DFT results

ordered Sr0.5Ca0.5Te in P4/mmm by r2SCAN+rVV10 → rms vibrational amplitude of strontium in the c direction at 298 K 0.105 Å, square root of the mean-square displacement (MSD) of Sr along an axis normal to c at 298 K 0.103 Å, rms vibrational amplitude of calcium in the c direction at 298 K 0.116 Å, square root of the mean-square displacement (MSD) of Ca along an axis normal to c at 298 K 0.118 Å, rms vibrational amplitude of tellurium in the c direction at 298 K 0.105 Å, square root of the mean-square displacement (MSD) of Te along an axis normal to c at 298 K 0.104 Å
clinopyroxene ZnSiO3 by DFT (r2SCAN) → root mean square displacement (RMSD) of O along the crystallographic a axis at 298 K 0.086 Å, √⟨u_b²⟩ of O at 298 K 0.099 Å, rms vibrational amplitude of oxygen in the c direction at 298 K 0.082 Å
SrAsF5 in Pbcm by DFT (r2SCAN) → root mean square displacement (RMSD) of Sr along the crystallographic a axis at 298 K 0.102 Å, √⟨u_b²⟩ of Sr at 298 K 0.100 Å, rms vibrational amplitude of strontium in the c direction at 298 K 0.098 Å, root mean square displacement (RMSD) of As along the crystallographic a axis at 298 K 0.118 Å, √⟨u_b²⟩ of As at 298 K 0.121 Å, rms vibrational amplitude of arsenic in the c direction at 298 K 0.087 Å